Task: estimate the r²SCAN+rVV10 result for Pmc21 AlGaN2(100) on Fm-3m CoSi2(110), which rearranged (remark: this method missed its lab check).
Answer: static εzz of the film (z along the normal) 8.76

Task: estimate the r²SCAN+rVV10 result for a film of YScO3 (100) [Pnma] on Pt (110) [Fm-3m] (remark: this method missed its lab check).
Answer: static εzz of the film (z along the normal) 20.2